{"compound": "ruthenium selenide RuSe2", "space_group": "Pa-3, no. 205", "method": "revPBE", "volume of the unit cell [Å³]": 218.8, "number of formula units Z": 4}
{"compound": "Bi6In2N", "space_group": "Fm-3m", "method": "GGA-PBEsol", "volume of the unit cell [Å³]": 950.1, "number of formula units Z": 4}
{"compound": "WRuIr2", "space_group": "Cmcm", "method": "r2SCAN meta-GGA", "volume of the unit cell [Å³]": 228.3, "number of formula units Z": 4}
{"compound": "PbCd2Te3", "space_group": "C2/c", "method": "GGA-PBEsol", "volume of the unit cell (24 atoms) [Å³]": 689.5}
{"compound": "2H-WS2", "space_group": "P63/mmc", "method": "vdW-DF3-opt1", "volume of the unit cell (6 atoms) [Å³]": 106.8}
{"compound": "Pt3Zn", "space_group": "P4/mmm", "method": "r²SCAN+rVV10", "volume of the unit cell [Å³]": 58.25, "number of formula units Z": 1}
{"compound": "scandium platinum phosphide Sc2Pt8P", "space_group": "P4/mmm, no. 123", "method": "OFR2", "volume of the unit cell [Å³]": 170.2, "number of atoms in the cell": 11}
{"compound": "Pd-Ag-Zn-Ga compound Pd4Ag2ZnGa", "space_group": "P4/mmm, no. 123", "method": "optB86b-vdW", "volume of the unit cell [Å³]": 120.6, "number of atoms in the cell": 8}
{"compound": "Ca-Zn-Al compound CaZn2Al3", "space_group": "P6/mmm, no. 191", "method": "r2SCAN meta-GGA", "volume of the unit cell [Å³]": 111.7, "number of atoms in the cell": 6}
{"compound": "potassium tantalum fluoride KTaF6", "space_group": "R-3, no. 148", "method": "PBE0", "volume of the unit cell (hexagonal axes, Z = 3) [Å³]": 400.1}
{"compound": "Fe-Cu compound Fe5Cu4", "space_group": "I4/mmm, no. 139", "method": "r2SCAN meta-GGA", "volume of the unit cell [Å³]": 211.9, "number of atoms in the cell": 18, "volume per atom [Å³]": 11.77}
{"compound": "lead tin telluride PbSn2Te3", "space_group": "P-3m1, no. 164", "method": "r²SCAN+rVV10", "volume of the unit cell (6 atoms) [Å³]": 194.7, "volume per atom [Å³]": 32.45}